Task: estimate the DFT (LDA) result for rhombohedral Sc4AgCu2Zn (space group No. 166).
Answer: unit-cell volume (hexagonal axes, 24 atoms) 402.5 Å³

Task: estimate the MACE-MPA-0 (machine-learned potential) result for triclinic Rb2H4ZnCdO2I6 (space group No. 1).
Answer: cell volume (16 atoms) 531.8 Å³